r2SCAN meta-GGA run on monoclinic ScCuSeS (space group C2/m, No. 12) finished: highest phonon frequency = 346 cm-1, highest longitudinal phonon frequency at gamma = 342 cm-1, mean phonon frequency = 182 cm-1, Debye temperature of the mean phonon frequency = 349 K, widest phonon gap = 14 cm-1, zero point energy = 33.9 meV/atom
r2SCAN shifted to the HSE06 gap run on LiAg2GaF6 (space group P21/c) finished: onset of direct absorption at 1 per μm = 4.94 eV, computed onset above band gap = 0.77 eV, onset of direct absorption at 10 per μm = 7.06 eV, direct absorption at 589 nm = 0.00 per μm, efficiency of an ideal solar cell 0.5 μm thick by direct absorption = 0.0 %
r2SCAN meta-GGA run on monoclinic TiMnCaN3 (space group C2/c, No. 15) finished: density = 4.43 g/cm³, energy above competing phases = -8 meV/atom, cohesive energy = 5.36 eV/atom
r2SCAN meta-GGA run on monoclinic CeBaBr6 (space group Cc, No. 9) finished: r2SCAN gap without the coupling = 1.31 eV
PET-OMat-S (machine-learned potential) run on CdHg5S2Te4 (space group P3m1) finished: lowest optical phonon at the zone centre (negative if imaginary) = 14.46 cm⁻¹
N12 run on triclinic Si3CO8 (space group P1, No. 1) (remark: doubtful: it includes the strain energy of another functional's geometry) finished: formation energy = -2.35 eV/atom
r2SCAN + SOC run on tetragonal Co7Fe (space group P4/mmm, No. 123) finished: magnetic anisotropy constant = -0.092 MJ/m³, spin magnetisation = 2.14 T
r2SCAN meta-GGA run on orthorhombic AlNiMgLa (space group Cmc2_1, No. 36) finished: permittivity at 633 nm (ε1) = 2.5, permittivity at 633 nm (ε2) = 26
r2SCAN meta-GGA run on Ca3Pt2Ga4 (space group C2/m) finished: unscreened plasma energy of free electrons = 4.08 eV, least unscreened plasma energy over polarisations = 3.05 eV, lowest plasmon = 12.63 eV, plasmonic quality −ε1/ε2 at 633 nm = 0.34, sunlight absorbed by an opaque piece = 41 %, daylight through a 10 nm film = 30 %
r2SCAN meta-GGA run on Sc3Al8Ge (space group Pmmm) finished: phonon-limited resistivity at 300 K along the best direction in r2SCAN = 11.20 μΩ cm, ratio of the highest to the lowest resistivity by direction in r2SCAN = 1.19, phonon-limited resistivity at 77 K by Ziman's formula in r2SCAN = 1.27 μΩ cm, rise of the phonon-limited resistivity with temperature at 300 K in r2SCAN = 0.393 % per K, Drude lifetime of the electrons at 300 K in r2SCAN = 14.5 fs, plasma energy in r2SCAN = 5.24 eV
r2SCAN+U run on SrCa2VF8 (space group P2/m) finished: other spins edge below the valence band top = 4.94 eV, other spins edge above the conduction band bottom = 0.19 eV
r2SCAN meta-GGA run on rhombohedral Cu4Y3Ca (space group R-3m, No. 166) finished: permittivity at 633 nm (ε1) = -3.1, permittivity at 633 nm (ε2) = 4.4
r2SCAN meta-GGA run on Nb2O5 (space group P1) finished: electron mass (along a) = 0.42 m_e, electron mass (at 16° from [111]) = 1.0 m_e, electron mass (at 13° from [01−1]) = 1.6 m_e; vs measured: Nb2O5 (α): electron mass 4 m_e (oxygen-deficient, n-type, Seebeck effect)
r2SCAN+rVV10 run on Cmce BaSiN2(010) on P43212 SiO2(101) finished: shortest distance across = 1.67 Å
r2SCAN with HSE06 band edges run on Mg2CdZnS4 (space group I-42m), Cd on Zn's site, in the growth that favours it most finished: formation energy with Fermi level at valence band top (charge +2) = 0.32 eV, formation energy with Fermi level at valence band top (charge 0) = 0.06 eV
rev-vdW-DF2 run on monoclinic RuO4 (space group C2/c, No. 15) (remark: doubtful) finished: hole mass (harmonic mean over directions) = 4.449 m_e